DFT results

Task: estimate the PBEsol result for A15 Mo3Ge(111) surface in Pm-3n, #223.
Answer: work function 4.24 eV

Q: What does r2SCAN give for the (101) surface of NdRh2P2 in P4/nmm (ending in P over Rh)?
A: The work function is 4.43 eV.

Task: estimate the r2SCAN result for NbIn4(310) surface in Im-3m, #229.
Answer: work function 3.67 eV

Task: estimate the r2SCAN result for the (010) surface of CaAg3Ga3 in P21/m (4.4 Å film).
Answer: work function 3.95 eV

Q: What does r2SCAN give for ScCo6Al5(010) surface in Cmmm, #65 (top layer Co2Al2, then Co2Al2)?
A: The work function is 4.72 eV.

Q: What does r2SCAN give for La5Ni4C4(001) surface in I-4m2, #119?
A: The work function is 2.88 eV.

Q: What does r²SCAN+rVV10 give for the (201) surface of SmIrSb in Pnma?
A: The work function is 3.46 eV.

Q: What does r²SCAN+SOC give for the (110) surface of HfTi2AlN in Cmcm (11.9 Å film)?
A: The work function is 3.44 eV.

Task: estimate the r2SCAN result for the (110) surface of Y3ZnN in Pm-3m (ending in half a plane of Y over YZnN).
Answer: work function 2.54 eV

Task: estimate the HSE06 result for Co3PtNi3(0001) surface in P6_3/m, #176 (6.1-Å-thick slab).
Answer: work function 4.45 eV

As measured, NbSi2 (P6222) has a work function of 4.2 eV.
Task: estimate the LDA result for hexagonal niobium disilicide(11-20) surface (8.7-Å-thick slab).
Answer: work function 4.23 eV

Task: estimate the r2SCAN result for ordered MnGa0.25Al0.75(001) surface in Pmmm, #47 (top layer MnGa, then MnAl).
Answer: work function 4.47 eV

In experiments on Zr (phase not stated), the work function is 4.1 eV (polycrystal, Richardson value with fitted prefactor, thermionic emission).
Q: What does r²SCAN+D4 give for the (21-31) surface of omega-Zr in P6/mmm?
A: The work function is 3.35 eV.

Task: estimate the r2SCAN result for IrCuAl2(001) surface in Cmme, #67 (top layer Al, then Ir).
Answer: work function 4.91 eV

Q: What does r2SCAN give for the (001) surface of NbSn2 in Fddd (ending in Sn over Nb)?
A: The work function is 4.34 eV.

Task: estimate the r2SCAN result for PrCoSb2(101) surface in P4/nmm, #129 (top layer Sb, then CoSb).
Answer: work function 4.34 eV